Computed values

formula; space group; method; result
ScRh2Sn; Fm-3m; DFT (PBE); "crystal density 9.14 g cm⁻³; energy relative to competing phases -129 meV atom⁻¹; cohesive energy 5.54 eV atom⁻¹; DOS at EF 1.19 per eV per atom"
Ca2TaON2; P-3m1; r²SCAN+rVV10; middle principal plasma frequency normalised by the highest 1